First-principles data

We ran MACE-MPA-0 (machine-learned potential) on CuGaCr2Se6 in R3 (remark: doubtful: it relaxed to a cell whose proportions differ from the given one's by over 8%) and found that its unit cell volume (hexagonal axes, Z = 3) is 647.6 Å³.
When rock-salt PbTe is calculated with DFT (LDA), the unit-cell volume is 256.5 Å³, the number of atoms in the cell is 8 and the volume per atom is 32.06 Å³.
We ran DFT (PBEsol) on CoMnP$_{2}$Sr in I$\bar{4}$m2, No. 119 and found that its conventional cell volume is 159.9 Å³ and its number of formula units Z is 2.
We ran PET-MAD-S 1.6 (machine-learned potential) on Ag$_{2}$GaIn$_{6}$ in P$\bar{3}$m1, No. 164 and found that its volume of the unit cell (Z = 1) is 213.5 Å³ and its volume per atom is 23.72 Å³.
We ran r2SCAN+U on Mn2(SO4)3 in P212121 and found that its unit cell volume is 899.6 Å³ and its number of formula units Z is 4.
When HgRb$_{4}$Sb$_{2}$ in R$\bar{3}$m, No. 166 is calculated with DFT (r2SCAN), the volume of the unit cell (hexagonal axes, Z = 3) is 1043 Å³.
When FeMo in Pm$\bar{3}$m, No. 221 is calculated with rSCAN, the volume of the conventional unit cell (Z = 1) is 27.48 Å³.
We ran PET-MAD-S 1.6 (machine-learned potential) on TiTaC2 in P63mc and found that its unit cell volume (8 atoms) is 100.9 Å³.
When La$_{2}$MnNZn in P4/mmm, No. 123 is calculated with PET-OMat-S (machine-learned potential), the cell volume is 102.3 Å³ and the number of formula units Z is 1.
We ran DFT (r2SCAN) on As$_{2}$La$_{3}$Sn$_{3}$ in Cmcm, No. 63 and found that its unit-cell volume (32 atoms) is 929.3 Å³.
When Li$_{4}$SnTe$_{4}$ in Aea2, No. 41 is calculated with hybrid DFT (HSE06), the volume of the unit cell is 2177 Å³, the number of atoms in the cell is 72 and the volume per atom is 30.24 Å³.
When CoO$_{4}$Sr$_{2}$ in Cmmm, No. 65 is calculated with r2SCAN+U, the cell volume V (Z = 4) is 365.7 Å³.